Calculated properties

1. Ba2AgSbO6 (I4/m): r2SCAN + SOC (remark: The undoped crystal's own electrons and holes change the coefficient by 10 μV/K or more up to 10¹⁸ per cm³ at 600 K and up to 10²⁰ at 900 K, and the second set's often at heavier doping and lower temperature too. Those values, of which some even have their sign reversed, hang on the gap, and on giving electrons and holes the same relaxation time. r2SCAN usually makes a gap too narrow. HSE06 gives these bands a gap of 1.86 eV) Seebeck coefficient at zero doping and 600 K with 1/τ(E) ∝ DOS(E) -436 μV K⁻¹, Seebeck coefficient at zero doping and 900 K with 1/τ(E) ∝ DOS(E) -483 μV K⁻¹
2. HgZnTe2 (Pmn21): r2SCAN + SOC (remark: The undoped crystal's own electrons and holes change the coefficient by 10 μV/K or more up to 10¹⁸ per cm³ at 600 K and up to 10¹⁹ at 900 K, and the second set's often at heavier doping and lower temperature too. Those values, of which some even have their sign reversed, hang on the gap, and on giving electrons and holes the same relaxation time. r2SCAN usually makes a gap too narrow. HSE06 gives these bands a gap of 0.69 eV) Seebeck coefficient at zero doping and 300 K with 1/τ(E) ∝ DOS(E) -514 μV K⁻¹, Seebeck coefficient at zero doping and 600 K with 1/τ(E) ∝ DOS(E) -247 μV K⁻¹, Seebeck coefficient at zero doping and 900 K with 1/τ(E) ∝ DOS(E) -163 μV K⁻¹
3. Zn8TeSe7 (F-43m): r2SCAN + SOC Seebeck coefficient at zero doping and 900 K with 1/τ(E) ∝ DOS(E) -801 μV K⁻¹
4. CsS3 (P-1): r2SCAN + SOC Seebeck coefficient at zero doping and 900 K with 1/τ(E) ∝ DOS(E) -332 μV K⁻¹
5. Ba3CrN3 (P63/m): r2SCAN + SOC (remark: The undoped crystal's own electrons and holes change the coefficient by 10 μV/K or more up to 10²⁰ per cm³ at 300 K, up to 10²¹ at 600 K and up to 10²¹ at 900 K, and the second set's often at heavier doping and lower temperature too. Those values, of which some even have their sign reversed, hang on the overlap, and on giving electrons and holes the same relaxation time. r2SCAN can close a real gap. HSE06 gives these bands no gap) Seebeck coefficient at zero doping and 300 K with 1/τ(E) ∝ DOS(E) -19 μV K⁻¹, Seebeck coefficient at zero doping and 600 K with 1/τ(E) ∝ DOS(E) -38 μV K⁻¹, Seebeck coefficient at zero doping and 900 K with 1/τ(E) ∝ DOS(E) -51 μV K⁻¹
6. CaGaGe (P63/mmc): r2SCAN + SOC (remark: The undoped crystal's own electrons and holes change the coefficient by 10 μV/K or more up to 10²¹ per cm³ at 300 K, up to 10²¹ at 600 K and up to 10²¹ at 900 K, and the second set's often at heavier doping and lower temperature too. Those values, of which some even have their sign reversed, hang on the overlap, and on giving electrons and holes the same relaxation time. r2SCAN can close a real gap. HSE06 gives these bands no gap) Seebeck coefficient at zero doping and 600 K with 1/τ(E) ∝ DOS(E) 6 μV K⁻¹, Seebeck coefficient at zero doping and 900 K with 1/τ(E) ∝ DOS(E) 6 μV K⁻¹
7. Zr2NiP2 (P63/mmc): r2SCAN + SOC (remark: The undoped crystal's own electrons and holes change the coefficient by 10 μV/K or more up to 10²¹ per cm³ at 300 K, up to 10²¹ at 600 K and up to 10²¹ at 900 K, and the second set's often at heavier doping and lower temperature too. Those values, of which some even have their sign reversed, hang on the overlap, and on giving electrons and holes the same relaxation time. r2SCAN can close a real gap. HSE06 gives these bands no gap) Seebeck coefficient at zero doping and 600 K with 1/τ(E) ∝ DOS(E) -21 μV K⁻¹, Seebeck coefficient at zero doping and 900 K with 1/τ(E) ∝ DOS(E) -18 μV K⁻¹
8. Zn2TeS (P-4m2): HSE06 + SOC Seebeck coefficient at zero doping and 900 K with 1/τ(E) ∝ DOS(E) -860 μV K⁻¹
9. CdSe (P63mc): r2SCAN + SOC (remark: The undoped crystal's own electrons and holes change the coefficient by 10 μV/K or more up to 10¹⁸ per cm³ at 900 K, and the second set's often at heavier doping and lower temperature too. Those values hang on the gap, and on giving electrons and holes the same relaxation time. r2SCAN usually makes a gap too narrow. HSE06 gives these bands a gap of 1.43 eV) Seebeck coefficient at zero doping and 600 K with 1/τ(E) ∝ DOS(E) -820 μV K⁻¹, Seebeck coefficient at zero doping and 900 K with 1/τ(E) ∝ DOS(E) -539 μV K⁻¹
10. RhAsP (P21/c): r2SCAN + SOC (remark: The undoped crystal's own electrons and holes change the coefficient by 10 μV/K or more up to 10¹⁸ per cm³ at 600 K and up to 10¹⁹ at 900 K, and the second set's often at heavier doping and lower temperature too. Those values hang on the gap, and on giving electrons and holes the same relaxation time. r2SCAN usually makes a gap too narrow. HSE06 gives these bands a gap of 0.87 eV) Seebeck coefficient at zero doping and 300 K with 1/τ(E) ∝ DOS(E) 1002 μV K⁻¹, Seebeck coefficient at zero doping and 600 K with 1/τ(E) ∝ DOS(E) 519 μV K⁻¹, Seebeck coefficient at zero doping and 900 K with 1/τ(E) ∝ DOS(E) 350 μV K⁻¹
11. In4P6N12S (Cm): HSE06 + SOC Seebeck coefficient at zero doping and 900 K with 1/τ(E) ∝ DOS(E) -250 μV K⁻¹
12. Cd5TeS4 (R3m): r2SCAN + SOC (remark: The undoped crystal's own electrons and holes change the coefficient by 10 μV/K or more up to 10¹⁹ per cm³ at 300 K, up to 10¹⁹ at 600 K and up to 10²⁰ at 900 K, and the second set's often at heavier doping and lower temperature too. Those values, of which some even have their sign reversed, hang on the gap, and on giving electrons and holes the same relaxation time. r2SCAN can close a real gap. HSE06 gives these bands a gap of 0.31 eV) Seebeck coefficient at zero doping and 600 K with 1/τ(E) ∝ DOS(E) -88 μV K⁻¹, Seebeck coefficient at zero doping and 900 K with 1/τ(E) ∝ DOS(E) -86 μV K⁻¹
13. 1T-HfTe2: r2SCAN + SOC (remark: The undoped crystal's own electrons and holes change the coefficient by 10 μV/K or more up to 10²⁰ per cm³ at 300 K, up to 10²⁰ at 600 K and up to 10²¹ at 900 K, and the second set's often at heavier doping and lower temperature too. Those values, of which some even have their sign reversed, hang on the overlap, and on giving electrons and holes the same relaxation time. r2SCAN can close a real gap. HSE06 gives these bands no gap) Seebeck coefficient at zero doping and 300 K with 1/τ(E) ∝ DOS(E) 16 μV K⁻¹, Seebeck coefficient at zero doping and 600 K with 1/τ(E) ∝ DOS(E) 34 μV K⁻¹, Seebeck coefficient at zero doping and 900 K with 1/τ(E) ∝ DOS(E) 37 μV K⁻¹
14. Ba3SrSi2 (Pmc21): r2SCAN + SOC (remark: The undoped crystal's own electrons and holes change the coefficient by 10 μV/K or more up to 10¹⁹ per cm³ at 600 K and up to 10²⁰ at 900 K, and the second set's often at heavier doping and lower temperature too. Those values, of which some even have their sign reversed, hang on the gap, and on giving electrons and holes the same relaxation time. r2SCAN usually makes a gap too narrow. HSE06 gives these bands a gap of 0.60 eV) Seebeck coefficient at zero doping and 300 K with 1/τ(E) ∝ DOS(E) -389 μV K⁻¹, Seebeck coefficient at zero doping and 600 K with 1/τ(E) ∝ DOS(E) -267 μV K⁻¹, Seebeck coefficient at zero doping and 900 K with 1/τ(E) ∝ DOS(E) -215 μV K⁻¹
15. Au2HfTe3 (C2/m): r2SCAN + SOC (remark: The undoped crystal's own electrons and holes change the coefficient by 10 μV/K or more up to 10¹⁹ per cm³ at 600 K and up to 10²⁰ at 900 K, and the second set's often at heavier doping and lower temperature too. Those values, of which some even have their sign reversed, hang on the gap, and on giving electrons and holes the same relaxation time. r2SCAN usually makes a gap too narrow. HSE06 gives these bands a gap of 0.71 eV) Seebeck coefficient at zero doping and 300 K with 1/τ(E) ∝ DOS(E) 175 μV K⁻¹, Seebeck coefficient at zero doping and 600 K with 1/τ(E) ∝ DOS(E) 50 μV K⁻¹, Seebeck coefficient at zero doping and 900 K with 1/τ(E) ∝ DOS(E) 6 μV K⁻¹
16. Mg2Rh5BeB2 (P4/mbm): r2SCAN + SOC (remark: The undoped crystal's own electrons and holes change the coefficient by 10 μV/K or more up to 10²¹ per cm³ at 300 K, up to 10²¹ at 600 K and up to 10²¹ at 900 K, and the second set's often at heavier doping and lower temperature too. Those values hang on the overlap, and on giving electrons and holes the same relaxation time. r2SCAN can close a real gap) Seebeck coefficient at zero doping and 300 K with 1/τ(E) ∝ DOS(E) 0 μV K⁻¹, Seebeck coefficient at zero doping and 600 K with 1/τ(E) ∝ DOS(E) 0 μV K⁻¹, Seebeck coefficient at zero doping and 900 K with 1/τ(E) ∝ DOS(E) -1 μV K⁻¹